According to r2SCAN meta-GGA, PdFe3Ti4 (Im-3m) has a volume of 14.1 Å³/atom.
At the r2SCAN+rVV10 level, ReTl2Cl6 (Fm-3m) shows a spin polarisation of a current along its best direction of 0.0 %, a largest altermagnetic splitting of 0.00 eV and a mean altermagnetic splitting of 0.000 eV.
According to PET-OMAD-S (machine-learned potential), TiWHfC3 (P3m1) has an energy of formation of -0.67 eV/atom.
At the GGA-PBEsol level, Zr2NbB6 (R-3m) shows a calculated band gap of 0.00 eV.
At the HSE06 hybrid DFT level, BiEuBa2O6 (R-3) shows a net moment of 0.60 μB/atom.
According to r2SCAN meta-GGA, ReNCl4 (I4) has an electronic permittivity by r2SCAN of 5.47.
According to r2SCAN+U, AlCoK2O4 (C2) has a largest atomic moment of 2.76 μB, a magnetisation of 0.00 T and a lead of parallel spins over the best other order of -213 meV per magnetic atom.
At the r2SCAN+U level, Cr2RbF6 (I-4m2) shows a calculated least direct gap of 1.35 eV.
At the r2SCAN meta-GGA level, Li5SbSe (P4/mmm) shows a density of 3.12 g/cm³, an energy above competing phases of 38 meV/atom and a cohesive energy of 2.85 eV/atom.
At the MACE-MPA-0 (machine-learned potential) level, Ni3PdFe2Mn2 (Pmmm) (uniaxial [010] strain of +0.75%) shows an energy relative to the unstrained cell of 0.243 meV/atom and a uniaxial stress, positive in tension of 0.846 GPa.
At the r2SCAN, from the optical spectrum level, Os2NaO2Br6 (Immm) shows a plasma energy of the free electrons of 2.85 eV.
At the GGA-PBEsol level, CaBGeH (P3m1) shows an energy of formation of -0.36 eV/atom.